Computed values

According to r2SCAN, Pb<sub>2</sub>LuAl<sub>3</sub>O<sub>8</sub> [Pn-3m] has a mean electron effective mass of 0.74 m_e.